DFT results

- GeV$_3$O$_9$ (Cc, no. 9): HSE06 sizes of the largest moments within atomic spheres (V) 0.63 μB